First-principles data

Ag₂HgSnTe₃S (space group Cm), hydrogen in an interstitial position (Hᵢ), in the growth that favours it most / r²SCAN+rVV10 with HSE06 band edges / energy of formation for net charge +1 with the electron chemical potential at the VBM 0.75 eV / energy of formation for net charge 0 with the electron chemical potential at the VBM 1.29 eV / energy of formation for net charge -1 with the electron chemical potential at the VBM 2.36 eV
Y2S3 (space group Pnma), Tm on Y's site, site 4c at 0.01 0.25 0.19, in the growth that favours it most / r²SCAN with HSE06 band edges / energy of formation for net charge +2 with the electron chemical potential at the VBM 0.45 eV / energy of formation for net charge +1 with the electron chemical potential at the VBM 0.09 eV / energy of formation for net charge 0 with the electron chemical potential at the VBM 0.12 eV
CaSe₂O₅ (space group Pbca), magnesium on the calcium site (MgCa), in the growth that favours it most / r²SCAN with HSE06 band edges (remark: further charges may be stable) / energy of formation for net charge 0 with the electron chemical potential at the VBM 0.61 eV
Li₂MgSi (space group P4̄3m), zinc on the lithium site (ZnLi), site 1a at 0 0 0, in the growth that favours it most / r²SCAN with HSE06 band edges / energy of formation for net charge +1 with the electron chemical potential at the VBM 0.38 eV / energy of formation for net charge 0 with the electron chemical potential at the VBM 0.86 eV
Mg₃P₂ (space group Ia3̄), aluminum on the magnesium site (AlMg), in the growth that favours it most / r²SCAN with HSE06 band edges / energy of formation for net charge +1 with the electron chemical potential at the VBM -1.12 eV / energy of formation for net charge 0 with the electron chemical potential at the VBM 1.08 eV / energy of formation for net charge -1 with the electron chemical potential at the VBM 3.87 eV
ordered Cd₀.₈Zn₀.₂S (space group R3m), cadmium-on-zinc antisite (CdZn), in the growth that favours it most / r²SCAN with HSE06 band edges (remark: Its formation energy is below zero at every Fermi level, so either the crystal takes up this defect in bulk, or a competing phase that would limit it isn't listed) / energy of formation for net charge +2 with the electron chemical potential at the VBM 0.32 eV / energy of formation for net charge 0 with the electron chemical potential at the VBM -0.29 eV
GaAl₂As₃ (space group Cc), gallium-on-aluminum antisite (GaAl), site 4a at 0.5 0.08 0.5, in the growth that favours it most / r²SCAN with HSE06 band edges / energy of formation for net charge 0 with the electron chemical potential at the VBM -0.02 eV
Bi2Te3 (space group C2/m), O on Te's site, site 4i at 0.36 0 0.5, in the growth that favours it most / r²SCAN+rVV10 with HSE06 band edges / energy of formation for net charge +2 with the electron chemical potential at the VBM 0.76 eV / energy of formation for net charge 0 with the electron chemical potential at the VBM 0.94 eV / energy of formation for net charge -2 with the electron chemical potential at the VBM 2.43 eV
YSc₂N₃ (space group P3̄m1), nitrogen vacancy (VN), site 1b at 0 0 0.5, in the growth that favours it most / r²SCAN with HSE06 band edges (remark: further charges may be stable; Its formation energy is below zero at every Fermi level, so either the crystal takes up this defect in bulk, or a competing phase that would limit it isn't listed) / energy of formation for net charge +3 with the electron chemical potential at the VBM -2.55 eV / energy of formation for net charge +2 with the electron chemical potential at the VBM -2.42 eV
GaVO₄ (space group Cmcm), hydrogen in an interstitial position (Hᵢ), in the growth that favours it most / r²SCAN with HSE06 band edges / energy of formation for net charge +1 with the electron chemical potential at the VBM -2.14 eV / energy of formation for net charge 0 with the electron chemical potential at the VBM 1.16 eV / energy of formation for net charge -1 with the electron chemical potential at the VBM 6.47 eV
Cu₂HgGeSeS₃ (space group Cm), lanthanum on the mercury site (LaHg), in the growth that favours it most / r²SCAN with HSE06 band edges / energy of formation for net charge +1 with the electron chemical potential at the VBM 0.89 eV / energy of formation for net charge 0 with the electron chemical potential at the VBM 1.82 eV
I-Cu₂WS₄ (space group I4̄2m), copper vacancy (VCu), in the growth that favours it most / r²SCAN+rVV10 with HSE06 band edges / energy of formation for net charge 0 with the electron chemical potential at the VBM 1.61 eV / energy of formation for net charge -1 with the electron chemical potential at the VBM 1.81 eV
lisiguangite (BiCuPtS₃), hydrogen in an interstitial position (Hᵢ), in the growth that favours it most / r²SCAN with HSE06 band edges / energy of formation for net charge +1 with the electron chemical potential at the VBM 0.54 eV / energy of formation for net charge -1 with the electron chemical potential at the VBM 2.68 eV
Na8GeAs4 (space group Fd-3m), Ge on As's site, in the growth that favours it most / r²SCAN with HSE06 band edges (remark: further charges may be stable) / energy of formation for net charge +2 with the electron chemical potential at the VBM 0.65 eV / energy of formation for net charge 0 with the electron chemical potential at the VBM 0.87 eV / energy of formation for net charge -1 with the electron chemical potential at the VBM 2.07 eV
chalcopyrite CuGaS₂, cobalt on the copper site (CoCu), in the growth that favours it most / r²SCAN with HSE06 band edges / energy of formation for net charge +1 with the electron chemical potential at the VBM -0.79 eV / energy of formation for net charge 0 with the electron chemical potential at the VBM 0.25 eV / energy of formation for net charge -1 with the electron chemical potential at the VBM 2.83 eV
AgNb₃O₈ (space group Ibam), ytterbium on the silver site (YbAg), in equilibrium with the phases into which the crystal would decompose / r²SCAN with HSE06 band edges (remark: further charges may be stable) / energy of formation for net charge +1 with the electron chemical potential at the VBM -0.37 eV
LiPrO₂ (space group P2₁/c), iron on the lithium site (FeLi), in the growth that favours it most / r²SCAN with HSE06 band edges (remark: further charges may be stable) / energy of formation for net charge +3 with the electron chemical potential at the VBM -4.46 eV / energy of formation for net charge +2 with the electron chemical potential at the VBM -3.90 eV / energy of formation for net charge +1 with the electron chemical potential at the VBM -1.73 eV / energy of formation for net charge 0 with the electron chemical potential at the VBM 1.57 eV / energy of formation for net charge -1 with the electron chemical potential at the VBM 5.83 eV / energy of formation for net charge -2 with the electron chemical potential at the VBM 10.89 eV
CuPt-ordered In2AsP (space group R3m), Sn on In's site, site 3a at 0 0 0, in the growth that favours it most / r²SCAN+rVV10 with HSE06 band edges / energy of formation for net charge +1 with the electron chemical potential at the VBM -0.62 eV / energy of formation for net charge 0 with the electron chemical potential at the VBM 0.21 eV
Cu₃VSe₄ (space group P4̄3m), molybdenum on the vanadium site (Mo(V)), in the growth that favours it most / r²SCAN with HSE06 band edges (remark: further charges may be stable) / energy of formation for net charge +1 with the electron chemical potential at the VBM -0.69 eV / energy of formation for net charge 0 with the electron chemical potential at the VBM 0.35 eV / energy of formation for net charge -1 with the electron chemical potential at the VBM 2.34 eV
BaSi₆ON₈ (space group Imm2), carbon on the oxygen site (CO), in the growth that favours it most / r²SCAN with HSE06 band edges / energy of formation for net charge +2 with the electron chemical potential at the VBM -0.36 eV / energy of formation for net charge +1 with the electron chemical potential at the VBM 0.82 eV / energy of formation for net charge 0 with the electron chemical potential at the VBM 3.18 eV / energy of formation for net charge -1 with the electron chemical potential at the VBM 5.88 eV / energy of formation for net charge -2 with the electron chemical potential at the VBM 9.47 eV
ScAlCO (space group P6₃mc), magnesium on the scandium site (MgSc), in the growth that favours it most / r²SCAN with HSE06 band edges / energy of formation for net charge 0 with the electron chemical potential at the VBM 1.87 eV / energy of formation for net charge -1 with the electron chemical potential at the VBM 1.93 eV
Ag₂GeO₃ (space group P2₁2₁2₁), fluorine on the oxygen site (FO), site 4a at 0.15 0.92 0.96, in equilibrium with the phases into which the crystal would decompose / r²SCAN with HSE06 band edges / energy of formation for net charge 0 with the electron chemical potential at the VBM 1.39 eV
CdGa₄P₄S (space group R3m), phosphorus vacancy (VP), site 3a at 0 0 0.05, in the growth that favours it most / r²SCAN with HSE06 band edges (remark: further charges may be stable) / energy of formation for net charge +3 with the electron chemical potential at the VBM 0.77 eV / energy of formation for net charge +2 with the electron chemical potential at the VBM 1.24 eV / energy of formation for net charge +1 with the electron chemical potential at the VBM 1.16 eV / energy of formation for net charge 0 with the electron chemical potential at the VBM 2.33 eV / energy of formation for net charge -1 with the electron chemical potential at the VBM 3.69 eV / energy of formation for net charge -2 with the electron chemical potential at the VBM 5.91 eV
alpha-Si₃N₄, carbon in an interstitial position (Cᵢ), in the growth that favours it most / r²SCAN with HSE06 band edges / energy of formation for net charge +4 with the electron chemical potential at the VBM 2.74 eV / energy of formation for net charge +3 with the electron chemical potential at the VBM 2.94 eV / energy of formation for net charge +2 with the electron chemical potential at the VBM 2.68 eV / energy of formation for net charge +1 with the electron chemical potential at the VBM 4.26 eV / energy of formation for net charge 0 with the electron chemical potential at the VBM 6.49 eV / energy of formation for net charge -1 with the electron chemical potential at the VBM 9.85 eV